* AlWO₄ (Cmmm, No. 65): r2SCAN+U isochoric heat capacity (50 K) 10.8 J/(mol K), isochoric heat capacity (100 K) 32.4 J/(mol K), isochoric heat capacity (200 K) 76.2 J/(mol K), isochoric heat capacity (298 K) 104.4 J/(mol K), isochoric heat capacity (600 K) 135.0 J/(mol K), isochoric heat capacity (1000 K) 144.0 J/(mol K)
* Ba₅Al₂Si₇ (C2/m, No. 12): r²SCAN energy above hull 0.0 meV/atom, cohesive energy 4.05 eV/atom, states at Fermi level 0.35 per eV per atom, unenhanced Sommerfeld coefficient 11.5 mJ/(mol K²), density 3.95 g/cm³
* Sr₂HfPt₄Ga₃ (P-4m2, No. 115): r²SCAN energy above hull 46 meV/atom, cohesive energy 5.06 eV/atom, states at Fermi level 0.65 per eV per atom, unenhanced Sommerfeld coefficient 15.4 mJ/(mol K²), density 10.94 g/cm³, formation energy with spin-orbit coupling -0.924 eV/atom
* Y₂InSn₃ (Cmmm, No. 65): r²SCAN energy above hull 19 meV/atom, cohesive energy 4.02 eV/atom, states at Fermi level 0.42 per eV per atom, unenhanced Sommerfeld coefficient 5.94 mJ/(mol K²), density 6.94 g/cm³, formation energy with spin-orbit coupling -0.620 eV/atom
* La₂Cu₂O₅ (C2/m, No. 12): r²SCAN isochoric heat capacity (50 K) 34.2 J/(mol K), isochoric heat capacity (100 K) 91.8 J/(mol K), isochoric heat capacity (200 K) 160.2 J/(mol K), isochoric heat capacity (298 K) 189.0 J/(mol K), isochoric heat capacity (600 K) 214.2 J/(mol K), isochoric heat capacity (1000 K) 220.5 J/(mol K)
* SrIr3Ge7 (R-3c): r²SCAN energy above hull 5 meV/atom, cohesive energy 4.98 eV/atom, states at Fermi level 0.29 per eV per atom, unenhanced Sommerfeld coefficient 7.4 mJ/(mol K²), density 10.25 g/cm³, formation energy with spin-orbit coupling -0.392 eV/atom
* TiCo3Ir2Al2 (P-4m2): r²SCAN energy above hull 83 meV/atom, cohesive energy 5.66 eV/atom, states at Fermi level 0.28 per eV per atom, unenhanced Sommerfeld coefficient 5.36 mJ/(mol K²), density 10.62 g/cm³, formation energy with spin-orbit coupling -0.618 eV/atom
* La₆RhPt₅ (C2/m, No. 12): r²SCAN energy above hull 46 meV/atom, cohesive energy 5.94 eV/atom, states at Fermi level 0.47 per eV per atom, unenhanced Sommerfeld coefficient 13.4 mJ/(mol K²), density 9.90 g/cm³, formation energy with spin-orbit coupling -1.096 eV/atom